DFT results

Calculations on Se-Ge-Te glass (28 at.% Ge and 16.6 at.% Te, balance Se) with a learned potential yield a density of 4.261 g/cm³, a number density of 30.099 atoms/nm³ and a mean coordination of 2.581.
With r2SCAN, we obtain for As4IrPd3Sr2 (space group P-4m2) a density of 8.31 g/cm³.
Calculations on LaSiSr2 (space group P4_2/n) with r2SCAN yield a density of 3.91 g/cm³, an energy above competing phases of 94 meV/atom, a cohesive energy of 3.37 eV/atom and a states at Fermi level of 0.37 per eV per atom.
With r2SCAN+rVV10, we obtain for Sb-Te glass (48 at.% Te, balance Sb) (remark: a learned potential made the glass) a density of 5.99 g/cm³.
With r2SCAN+rVV10, we obtain for AgBa2ClO2 (space group R-3m) a density of 4.87 g/cm³, an energy above competing phases of 21 meV/atom and a cohesive energy of 4.72 eV/atom.
Calculations on AgNa2O2 (space group Immm) with r2SCAN yield a density of 4.22 g/cm³, an energy above competing phases of 67 meV/atom and a cohesive energy of 3.13 eV/atom.
Calculations on aluminum strontium silicon oxide glass (Al0.405Sr0.3Si0.295O1.498) with a learned potential yield a density of 3.235 g/cm³, a number density of 70.05 atoms/nm³ and a mean coordination of the cations of 4.964.
With r2SCAN, we obtain for Cu3ZnAl2 (space group Immm) a density of 6.751 g/cm³, a mean distance to the nearest neighbour of 2.539 Å, a lattice constant a of 4.130 Å, a lattice constant b of 5.962 Å and a lattice constant c of 12.39 Å.
With r2SCAN, we obtain for Cu2O3 (space group Fdd2) a density of 5.93 g/cm³ and a cohesive energy of 3.81 eV/atom.
With PBEsol, we obtain for N4NbRuV2 (space group P3m1) a density of 7.865 g/cm³, a mean distance to the nearest neighbour of 2.092 Å, a lattice constant a of 2.826 Å, a lattice constant c of 10.74 Å and a mean distance from the V site to its 6 nearest neighbours of 2.070 Å.
Calculations on Hg2S3Zn (space group Cmc2_1) with r2SCAN+rVV10 yield a density of 6.70 g/cm³, an energy above competing phases of 32 meV/atom and a cohesive energy of 2.52 eV/atom.
With r2SCAN, we obtain for V12GaCoRh2 (space group Fm-3) a density of 7.457 g/cm³, a mean distance to the nearest neighbour of 2.425 Å, a lattice constant a of 9.445 Å, a mean distance from Ga to its 12 nearest neighbours of 2.669 Å and a mean distance from Co to its 12 nearest neighbours of 2.608 Å.
Calculations on Al2Se4Te (space group I4/m) with r2SCAN+rVV10 yield a density of 4.55 g/cm³, an energy above competing phases of -3 meV/atom and a cohesive energy of 3.68 eV/atom.
With optB86b-vdW, we obtain for SSn (space group P4/nmm) a density of 5.00 g/cm³ and an energy above competing phases of 135 meV/atom. When SSn (Pnma) is measured, the density is 5.08 g/cm³ (288 to 298 K).
Calculations on Ni3TeSe (space group P21/m) with r2SCAN+rVV10 yield a density of 8.11 g/cm³, an energy above competing phases of 56 meV/atom, a cohesive energy of 4.16 eV/atom and a states at Fermi level of 0.60 per eV per atom.
Calculations on fcc Th with r2SCAN yield a density of 12.04 g/cm³, a cohesive energy of 5.94 eV/atom and a states at Fermi level of 1.155 per eV per atom. When it is measured, the density is 11.7 g/cm³ (cubic, 298 K) and the cohesive energy is 137.7 kcal/mol (heat of sublimation).